{"compound": "orthorhombic Ta3SiTe6", "space_group": "Pnma", "method": "r2SCAN+D4", "E_exfol [meV/Å^2]": 18.5}